DFT results

## La2MoO6 [I41/acd], Pm on La's site, in the growth that favours it most
r2SCAN with HSE06 band edges results
remark: further charges may be stable
formation energy with Fermi level in mid gap: 0.07 eV

## Sc2In2S [R-3m]
r²SCAN results
elastic constant (C11): 109 GPa
elastic constant (C12): 30.4 GPa
elastic constant (C13): 48.3 GPa
elastic constant (C33): 156 GPa
elastic constant (C44): 18.0 GPa
elastic constant (C14): 9.9 GPa